SrMgF4 (strontium magnesium fluoride) in P21/c, monoclinic / r2SCAN meta-GGA / convex hull distance ΔE_hull 24 meV atom⁻¹ / E_coh 5.18 eV/atom / mass density 3.87 g/cm^3; vs measured: SrMgF4 (Cmcm): density = 3.9 g/cm³ (X-ray density, X-ray powder diffraction)
BaSrNi4V4O16 in I-4c2 / HSE06 hybrid DFT / electronic contribution to the dielectric constant 4.22 / optical refractive index 2.05 / birefringence 0.029 / optical reflectivity at photon energies below Eg 0.119 / electronic polarizability volume 38.8 Å³ per formula unit
BiSbO3 in Pnnm, orthorhombic / r2SCAN+rVV10 / calculated bandgap 3.18 eV
Al3SbO7 in R3m, rhombohedral / GW (G0W0@HSE06) / calculated bandgap 5.02 eV
Sr2NiRhO5 (strontium nickel rhodium oxide) in Cc, monoclinic / r2SCAN+U / valence-band separation Ev1 − Ev2 within the VBM spin channel 0.07 eV
K2LaCl5 in Pnma, at 300 K / r2SCAN+rVV10 / lattice thermal conductivity κL 0.77 W/(m·K) / isotopically pure lattice thermal conductivity 0.77 W/(m·K) / κ_lat (grain size 100 nm) 0.68 W/(m·K) / thermal diffusivity α (lattice only) 0.53 mm²/s / CV per unit volume 1.45 MJ/(m³ K) / anharmonic phonon linewidth as a percentage of phonon frequency (weighted by heat capacity) 4.6
Na2CaCdSb2 (sodium calcium cadmium antimonide) in Pmc21, orthorhombic / r2SCAN+rVV10 / volume per atom 27.5 Å³/atom
zinc-blende GeSi / evGW0 from r2SCAN / Eg^dir (evGW₀) 2.68 eV